{"compound": "PdAu₃", "space_group": "I4/mmm, No. 139", "method": "LDA", "remark": "doubtful: it includes the strain energy of another functional's geometry", "energy relative to the Pmm2 structure [meV/atom]": -37.27}